Calculated properties

compound & space group & method & rise of the phonon-limited resistivity with temperature at 300 K in r2SCAN, with any correction for spin-orbit coupling [% per K] \\
\hline
AuCaGa & #62 & Ziman's formula (on r2SCAN's electron-phonon coupling, with PBEsol's spin-orbit correction) & 0.349 \\
VW7 & R-3m & Ziman's formula (on r2SCAN's electron-phonon coupling, with PBEsol's spin-orbit correction) & 0.379 \\